First-principles data

We ran DFT (r2SCAN) on Cu2CaP2 in No. 139 and found that its highest vibration at Γ, without the longitudinal shift is 373 cm⁻¹ and its lowest optical vibration is -61 cm⁻¹.
We ran DFT (PBE) on Sn5Sr3 in No. 63 and found that its net moment is 0.0 μB/atom.